Task: estimate the r²SCAN+rVV10 result for RbIF₄ (space group I4/mcm).
Answer: density 3.93 g/cm³, energy above competing phases 18 meV/atom and cohesive energy 3.05 eV/atom

Q: What does PBEsol give for ScCuSn (space group P6₃mc)?
A: The density is 6.79 g/cm³ and the states at Fermi level is 0.18 per eV per atom.

Q: What does PBE give for TaSb2 (space group C2/m)?
A: The density is 10.21 g/cm³, the energy above competing phases is -44 meV/atom, the cohesive energy is 4.65 eV/atom and the states at Fermi level is 0.13 per eV per atom.

Q: What does PBE give for CrMnP (space group P6̄2m)?
A: The density is 6.38 g/cm³, the energy above competing phases is 80 meV/atom, the cohesive energy is 4.27 eV/atom and the states at Fermi level is 0.59 per eV per atom.

Task: estimate the r2SCAN result for NaFeP (space group P4/nmm).
Answer: density 3.56 g/cm³, energy above competing phases -70 meV/atom and cohesive energy 3.53 eV/atom

Task: estimate the r2SCAN result for LuAlF₆ (space group P3̄1c).
Answer: density 5.19 g/cm³, energy above competing phases 45 meV/atom and cohesive energy 5.74 eV/atom

Q: What does r²SCAN+U give for alpha-CrO(OH) (space group R3m)?
A: The density is 4.06 g/cm³ and the energy above competing phases is 9 meV/atom.
Experiment gives CrO(OH) (bracewellite, Pnma) a density of 4.286 g/cm³ (calculated from X-ray cell).

Task: estimate the r2SCAN result for K3MnH5 (space group I4/mcm).
Answer: density 1.79 g/cm³, energy above competing phases -5 meV/atom and cohesive energy 2.18 eV/atom

Q: What does r2SCAN give for CrO₃ (space group Ama2)?
A: The density is 2.82 g/cm³, the energy above competing phases is 38 meV/atom and the cohesive energy is 4.64 eV/atom.
Experiment gives CrO3 (Ama2) a density of 2.8 g/cm³ and a cohesive energy of 1733.6 kJ/mol (298.15 K, atomisation enthalpy at 298 K).

Task: estimate the r2SCAN result for CsVO₃ (space group Imma).
Answer: density 3.78 g/cm³, energy above competing phases 40 meV/atom and cohesive energy 5.29 eV/atom

Q: What does r2SCAN give for Co2VO6 (space group P42/mnm)?
A: The density is 5.48 g/cm³, the energy above competing phases is 40 meV/atom, the cohesive energy is 5.12 eV/atom and the states at Fermi level is 0.20 per eV per atom.

Q: What does r2SCAN give for Ta4C2N (space group R-3m)?
A: The density is 14.80 g/cm³, the energy above competing phases is 79 meV/atom, the cohesive energy is 8.22 eV/atom and the states at Fermi level is 0.29 per eV per atom.

Task: estimate the r²SCAN+U result for LiCrF₄ (space group Cmmm).
Answer: density 3.53 g/cm³ and energy above competing phases 7 meV/atom

Q: What does r2SCAN give for KCd₂ (space group P6/mmm)?
A: The density is 4.43 g/cm³ and the states at Fermi level is 0.55 per eV per atom.

Q: What does r²SCAN+U+rVV10 give for Tl8Co3Cl14 (space group C2)?
A: The density is 5.79 g/cm³ and the energy above competing phases is 38 meV/atom.

Task: estimate the PBE result for La3MnON4 (space group I4/mcm).
Answer: density 6.86 g/cm³, cohesive energy 6.03 eV/atom and states at Fermi level 0.11 per eV per atom

Q: What does r²SCAN+rVV10 give for Cu3Hg(OH)6Cl2 (space group R-3m)?
A: The density is 4.63 g/cm³ and the cohesive energy is 3.51 eV/atom.

Q: What does r2SCAN give for V₄Fe₃Ir₄Be₅ (space group P4̄3m)?
A: The density is 10.83 g/cm³, the cohesive energy is 5.40 eV/atom and the states at Fermi level is 0.11 per eV per atom.

Q: What does PBE give for MgPd₂Ga (space group Fm3̄m)?
A: The density is 8.29 g/cm³, the energy above competing phases is -15 meV/atom, the cohesive energy is 3.59 eV/atom and the states at Fermi level is 0.40 per eV per atom.

Task: estimate the PBEsol result for L12 Ni₃Ge (space group Pm3̄m).
Answer: density 9.423 g/cm³, mean distance to the nearest neighbour 2.493 Å, lattice constant a 3.526 Å and mean distance from the Ge site to its 12 nearest neighbours 2.493 Å
Experimentally, it has a = 3.567 Å (Cu3Au type).

Q: What does PBE give for InCl₃ (space group C2/m)?
A: The density is 2.85 g/cm³, the energy above competing phases is -269 meV/atom and the cohesive energy is 2.81 eV/atom.
When it is measured, the density is 3.45 g/cm³ and the cohesive energy is 2.92 eV per atom (heats of formation).

Q: What does r2SCAN give for La₅YF₁₈ (space group C2)?
A: The density is 5.84 g/cm³, the energy above competing phases is 12 meV/atom and the cohesive energy is 6.14 eV/atom.

Q: What does r2SCAN give for Cs₃InH₆ (space group I4/m)?
A: The density is 3.96 g/cm³ and the cohesive energy is 2.02 eV/atom.

Task: estimate the r²SCAN+rVV10 result for Pd₂AuTe₃Se₃ (space group P31m).
Answer: density 8.50 g/cm³, energy above competing phases 26 meV/atom, cohesive energy 3.38 eV/atom and states at Fermi level 0.54 per eV per atom